Simulation summary

Calculations on TeAsI in #8 (ordered Pm structure with 50% unlike-atom pairs) with MACE-MPA-0+D3(BJ) (machine-learned potential) yield an energy relative to the ordered P21/m structure of -3.606 meV/atom.